Compound	Space group	Case	Method	Remark	Result
rhombohedral Y4RuCu2In	#166	-	DFT (r2SCAN)	-	elastic tensor component C11 118 GPa; elastic tensor component C12 70.7 GPa; elastic tensor component C13 48.7 GPa; elastic tensor component C33 146 GPa; elastic tensor component C44 35.9 GPa; elastic tensor component C14 0.0 GPa
Ac2TiP2N6	R-3m	-	DFT (r2SCAN)	-	electron DOS mass mde 1.4 m₀; conduction band effective density of states Nc at 300 K 4.3e+19 cm⁻³; gap to the next-higher conduction band 0.07 eV; effective mass of holes 0.68 m₀; hole density-of-states effective mass 0.75 m₀; effective DOS Nv (T = 300 K) 1.6e+19 cm⁻³
cubic PdFe	#221	-	DFT-PBEsol	not the ground state; without LO-TO splitting	top zone-centre optical mode 185 1/cm
monoclinic Mo2Ni5Pt2	#12	-	DFT (r2SCAN)	-	ħω_p 2.85 eV; rms Fermi velocity ⟨v_F²⟩^(1/2) 1.98 ×10⁵ m/s; bulk resistivity × electron mean free path 13.3 ×10⁻¹⁶ Ω m²; ħω_p,min 2.20 eV; maximum plasma frequency 3.40 eV; resistivity × MFP along the best axis 9.53 ×10⁻¹⁶ Ω m²
hexagonal NaAgLiSb	#186	+1% biaxial strain in the (0001) plane	DFT (r2SCAN)	without LO-TO splitting	top zone-centre optical mode 314 1/cm
rhombohedral SrGeN	#166	-	r2SCAN+rVV10	-	modulus of rigidity 17 GPa; elastic modulus 48 GPa
hexagonal ScNi5	#191	(21-30)-oriented surface	DFT (r2SCAN)	-	work function φ 4.06 eV
Ni13O14	R-3	-	DFT (r2SCAN)	-	maximum local magnetic moment 1.60 μ_B; magnetization 0.00 T; Fermi-level spin polarization magnitude 100 %; energy of the lowest non-ferromagnetic order relative to the ferromagnetic state -111 meV per magnetic atom
monoclinic Bi5FeTi3O15	#4	-	r2SCAN+U	-	energy above the ground-state hull 10 meV atom⁻¹; density ρ 8.00 g cm⁻³; spin-orbit-corrected formation energy per atom -2.047 eV/atom
trigonal Mg2MnI6	#162	-	r2SCAN+U+rVV10	-	magnitude of the Mn spin magnetic moment with spin-orbit coupling 4.62 μ_B
cubic ordered GaSb0.25As0.75	#215	v_Ga defect	r2SCAN+rVV10 with HSE06 band edges	further charges may be stable	no. of unpaired e⁻ (charge +1) 0.00; no. of unpaired e⁻ (charge -1) 0.00; no. of unpaired e⁻ (charge -2) 1; no. of unpaired e⁻ (charge -3) 0.00
Ti5MoZn2	I4/mmm	-	DFT (r2SCAN)	-	ε′(633 nm) 3.7; Im(ε) at 633 nm 21